DFT results

crystal; space group; case; method; (0/1+) thermodynamic transition level above the valence band edge [eV]; (0/1+) thermodynamic transition level below the conduction band edge [eV]
MgZnSeS; R3m; substitutional Al impurity at the Zn site; DFT-HSE06; 2.98; 0.04
silver indium sulfide (AgInS2); Pna21; Ag interstitial; r2SCAN with HSE06 band edges; 1.58; 0.02